DFT results

According to PET-OMat-S+D3(BJ) (machine-learned potential), CsRbTe2 (space group Pmc21) has a lowest zone-center optical phonon frequency (negative if imaginary) of 26.25 cm⁻¹. At the r²SCAN level, Y₂Pd₉Sn intermetallic (space group P4/mmm, no. 123) shows a volume of 16.8 A^3/atom. At the r²SCAN level, PrFeSi (praseodymium iron silicide) (space group P4/nmm, no. 129) shows a reflectance at a wavelength of 450 nm of 42 %, a reflectance at a wavelength of 550 nm of 43 %, a reflectance at a wavelength of 633 nm of 46 % and a reflectance at a wavelength of 650 nm of 47 %. According to MVS, RuAsSe (space group P21/c) has a calculated bandgap of 0.72 eV. At the r²SCAN level, Pt₆Cu₅ intermetallic (space group P1̄, no. 2) shows a total DOS at the Fermi energy calculated with SOC of 0.73 per eV per atom and a spin-orbit-corrected cohesive energy E_coh of 4.69 eV atom⁻¹. At the r2SCAN with HSE06 band edges level, ScSi/SiGe(110) shows an n-type Schottky barrier of 0.76 eV and a p-type Schottky barrier of 0.28 eV. At the r2SCAN with HSE06 band edges level, a vanadium self-interstitial in triclinic magnesium pyrovanadate (optimal growth conditions for forming the defect) (remark: further charges may be stable) shows a defect formation energy at the valence band maximum (q = +5) of -8.33 eV, a defect formation energy at the valence band maximum (q = +3) of -5.58 eV, a defect formation energy at the valence band maximum (q = +2) of -3.46 eV and a defect formation energy at the valence band maximum (q = 0) of 2.82 eV. At the r²SCAN level, NaAsTeO5 (space group P-1) shows a volume of 14.4 A^3/atom. At the r2SCAN + SOC level, mobile holes (h⁺) in CoIn₃ intermetallic (space group P4₂/mnm, no. 136) (remark: The undoped crystal's own electrons and holes change the coefficient by 10 μV/K or more up to 10²¹ per cm³ at 300 K, up to 10²¹ at 600 K and up to 10²¹ at 900 K, and the second set's often at heavier doping and lower temperature too. Those values, of which some even have their sign reversed, hang on the overlap, and on giving electrons and holes the same relaxation time) shows a thermopower at 600 K for a doping level of 1e+18 cm⁻³ of -21 uV/K, a thermopower at 600 K for a doping level of 1e+19 cm⁻³ of -21 uV/K, a thermopower at 600 K for a doping level of 1e+20 cm⁻³ of -21 uV/K and a thermopower at 600 K for a doping level of 1e+21 cm⁻³ of -24 uV/K. According to PET-OMat-S (machine-learned potential), Sr₆CTeCl₆ (space group P4/mmm, no. 123) (remark: without LO-TO splitting) has a highest optical phonon frequency at Γ of 484 cm⁻¹. At the r²SCAN level, AgGa9Al2 (space group C2/m) shows a shear elastic modulus of 20.3 GPa, an elastic modulus of 54.9 GPa, a Poisson's ratio (μ) of 0.35, a ρ of 6.08 g/cm3, a bulk modulus under hydrostatic loading of 60.0 GPa and a universal anisotropy index A^U of 2.3. At the r²SCAN level, CaPd2Ge2 (space group I4/mmm) shows a ħω_p of 5.5 eV, a Fermi velocity v_F (rms) of 0.66 ×10⁶ m/s, a logarithmic average phonon frequency ω_log of 11 meV, a coupling-weighted RMS phonon energy of 14 meV, an Eliashberg function moment 2∫ω α²F(ω) dω of 120 meV² and an energy below which phonons contribute 50% of the EPC constant λ of 9.4 meV. According to HSE, Y6Rh2Te3S (space group C2/m) has a calculated bandgap of 0.00 eV. According to r2SCAN+rVV10, Pd₂AuF₆ (palladium gold fluoride) (space group C2/m, no. 12) has an elastic stiffness constant C44 of 8.6 GPa, an elastic stiffness constant C55 of 16.3 GPa, an elastic stiffness constant C66 of 18.7 GPa, an elastic stiffness constant C15 of 18.3 GPa, an elastic stiffness constant C25 of -2.3 GPa and an elastic stiffness constant C35 of 2.0 GPa. At the r²SCAN level, Cu₂GaAlS₄ (copper gallium aluminum sulfide) (space group I4̄2m, no. 121) shows an optical dielectric constant of 6.59, an ε_ionic of 2.25, a refraction index of 2.57, a birefringence of 0.089, an electronic zero-frequency reflectivity R(0) of 0.193 and an α_el of 22.9 Å³ per formula unit. According to r2SCAN+rVV10, Cu2HgGeTe3Se (space group Cm) has a ρ of 6.68 g/cm3, a formation energy with respect to competing phases of 14 meV per atom and an E_coh per atom of 3.07 eV atom⁻¹.